| Crystal | Symmetry | Functional | Remark | Result | measured |
|---|---|---|---|---|---|
| MnCoSn intermetallic | P6_3/mmc | r2SCAN | - | maximum on-site magnetic moment 3.75 Bohr magnetons; spontaneous magnetization 1.17 T; magnitude of the spin polarisation of the Fermi-level density of states 12 % | saturation moment per atom = 0.7 μB (Ni2In type) |
| copper iron chromium sulfide Cu5Fe3Cr2S10 | P1 | r2SCAN | - | maximum on-site magnetic moment 3.35 Bohr magnetons; spontaneous magnetization 0.00 T; energy of the lowest non-ferromagnetic order relative to the ferromagnetic state -209 meV per magnetic atom | - |
| NbVBr6 | C2 | r2SCAN+U+rVV10 | the magnetic order is undecided | maximum on-site magnetic moment 2.48 Bohr magnetons; spontaneous magnetization 0.00 T; energy of the lowest non-ferromagnetic order relative to the ferromagnetic state -1 meV per magnetic atom | - |
| europium osmium boride EuOs4B4 | P4_2/nmc | PBE | - | maximum on-site magnetic moment 6.42 Bohr magnetons; spontaneous magnetization 0.00 T; magnitude of the spin polarisation of the Fermi-level density of states 0.0 %; energy of the lowest non-ferromagnetic order relative to the ferromagnetic state -2 meV per magnetic atom | - |